Calculated properties

[r2SCAN+rVV10] tetragonal zinc indium telluride [I4̄, no. 82], evaluated at temperature T = 600 K: lattice thermal conductivity (κ_l) along [100] = 1.7 W/m·K, lattice thermal conductivity along the b axis = 1.7 W/m·K, c-axis lattice thermal conductivity = 1.6 W/m·K
[r²SCAN] BiPdSbO6 [P-31c], at 300 K: phonon thermal conductivity (κ_ph) = 7.0 W/m·K, lattice thermal conductivity without isotope scattering = 7.1 W/m·K, phonon thermal conductivity for a grain size of 100 nm = 5.0 W/m·K, phononic thermal diffusivity = 2.9 mm²/s, isochoric volumetric heat capacity = 2.39 MJ/(m³ K), mode-heat-capacity-weighted average anharmonic linewidth as a percentage of frequency = 1.0
[r2SCAN+U] rhombohedral B₂CrGaO₆ [R3̄, no. 148], evaluated at temperature T = 300 K: lattice thermal conductivity (κ_l) along [100] = 25 W/m·K, lattice thermal conductivity along the b axis = 25 W/m·K, c-axis lattice thermal conductivity = 22 W/m·K
[r²SCAN] orthorhombic BaO₃Sn₂ [Cmcm, no. 63], evaluated at temperature T = 300 K: lattice thermal conductivity (κ_l) along [100] = 1.4 W/m·K, lattice thermal conductivity along the b axis = 0.91 W/m·K, c-axis lattice thermal conductivity = 1.9 W/m·K
[r²SCAN] rhombohedral F₁₂OTl₂Zr₃ [R3̄m, no. 166], evaluated at temperature T = 300 K: phonon thermal conductivity (κ_ph) = 0.84 W/m·K, lattice thermal conductivity without isotope scattering = 0.84 W/m·K, phonon thermal conductivity for a grain size of 100 nm = 0.81 W/m·K, phononic thermal diffusivity = 0.34 mm²/s, isochoric volumetric heat capacity = 2.45 MJ/(m³ K), mode-heat-capacity-weighted average anharmonic linewidth as a percentage of frequency = 4.1
[r²SCAN] 2H delafossite copper gallium oxide, evaluated at temperature T = 300 K: lattice thermal conductivity (κ_l) along [100] = 24 W/m·K, lattice thermal conductivity along the b axis = 24 W/m·K, c-axis lattice thermal conductivity = 47 W/m·K
[r²SCAN] tetragonal AgAs₂O₂Y₂Zn [P4̄m2, no. 115], evaluated at temperature T = 300 K (remark: metallic, and in good metals electrons carry most of the heat; the lattice part leaves out scattering by electrons, so may be too high): lattice thermal conductivity (κ_l) along [100] = 2.8 W/m·K, lattice thermal conductivity along the b axis = 2.8 W/m·K, c-axis lattice thermal conductivity = 0.66 W/m·K
[r2SCAN+rVV10] Cu3TaTe2Se2 [Cmm2], at 300 K: phonon thermal conductivity (κ_ph) = 4.8 W/m·K, lattice thermal conductivity without isotope scattering = 4.9 W/m·K, phonon thermal conductivity for a grain size of 100 nm = 2.5 W/m·K, phononic thermal diffusivity = 2.9 mm²/s, isochoric volumetric heat capacity = 1.65 MJ/(m³ K), mode-heat-capacity-weighted average anharmonic linewidth as a percentage of frequency = 1.4
[r2SCAN+rVV10] orthorhombic ErRbTe₃Zn [Cmcm, no. 63], evaluated at temperature T = 300 K: lattice thermal conductivity (κ_l) along [100] = 2.0 W/m·K, lattice thermal conductivity along the b axis = 0.43 W/m·K, c-axis lattice thermal conductivity = 1.1 W/m·K
[r²SCAN] cubic La₆O₁₂Sb₄Te₃ [Fd3̄m, no. 227], evaluated at temperature T = 600 K: phonon thermal conductivity (κ_ph) = 1.5 W/m·K, lattice thermal conductivity without isotope scattering = 1.5 W/m·K, phonon thermal conductivity for a grain size of 100 nm = 1.1 W/m·K, phononic thermal diffusivity = 0.71 mm²/s, isochoric volumetric heat capacity = 2.05 MJ/(m³ K), mode-heat-capacity-weighted average anharmonic linewidth as a percentage of frequency = 5.3
[r2SCAN+U] CaMnSbO6 [P-31c], at 300 K (remark: metallic, and in good metals electrons carry most of the heat; the lattice part leaves out scattering by electrons, so may be too high): phonon thermal conductivity (κ_ph) = 5.0 W/m·K, lattice thermal conductivity without isotope scattering = 5.0 W/m·K, phonon thermal conductivity for a grain size of 100 nm = 3.6 W/m·K, phononic thermal diffusivity = 2.0 mm²/s, isochoric volumetric heat capacity = 2.52 MJ/(m³ K), mode-heat-capacity-weighted average anharmonic linewidth as a percentage of frequency = 1.7
[r2SCAN+U+rVV10] rhombohedral F₈MgNi₃ [R3̄m, no. 166], evaluated at temperature T = 300 K: phonon thermal conductivity (κ_ph) = 13 W/m·K, lattice thermal conductivity without isotope scattering = 14 W/m·K, phonon thermal conductivity for a grain size of 100 nm = 9.9 W/m·K, phononic thermal diffusivity = 4.4 mm²/s, isochoric volumetric heat capacity = 3.06 MJ/(m³ K), mode-heat-capacity-weighted average anharmonic linewidth as a percentage of frequency = 1.4
[r2SCAN+U] monoclinic MnO₆PdY₂ [P2₁/c, no. 14], evaluated at temperature T = 600 K: phonon thermal conductivity (κ_ph) = 2.5 W/m·K, lattice thermal conductivity without isotope scattering = 2.5 W/m·K, phonon thermal conductivity for a grain size of 100 nm = 2.1 W/m·K, phononic thermal diffusivity = 0.74 mm²/s, isochoric volumetric heat capacity = 3.38 MJ/(m³ K), mode-heat-capacity-weighted average anharmonic linewidth as a percentage of frequency = 4.8
[r2SCAN+rVV10] MgBeTe2 [Pmn21], at 600 K: lattice thermal conductivity (κ_l) along [100] = 6.7 W/m·K, lattice thermal conductivity along the b axis = 5.2 W/m·K, c-axis lattice thermal conductivity = 5.5 W/m·K
[r²SCAN] TiSn7O16 [Immm], at 600 K: phonon thermal conductivity (κ_ph) = 11 W/m·K, lattice thermal conductivity without isotope scattering = 11 W/m·K, phonon thermal conductivity for a grain size of 100 nm = 7.5 W/m·K, phononic thermal diffusivity = 3.4 mm²/s, isochoric volumetric heat capacity = 3.20 MJ/(m³ K), mode-heat-capacity-weighted average anharmonic linewidth as a percentage of frequency = 2.4
[r²SCAN] GeMn₂Se₄ olivine, evaluated at temperature T = 600 K: phonon thermal conductivity (κ_ph) = 0.93 W/m·K, lattice thermal conductivity without isotope scattering = 0.94 W/m·K, phonon thermal conductivity for a grain size of 100 nm = 0.82 W/m·K, phononic thermal diffusivity = 0.53 mm²/s, isochoric volumetric heat capacity = 1.74 MJ/(m³ K), mode-heat-capacity-weighted average anharmonic linewidth as a percentage of frequency = 6.7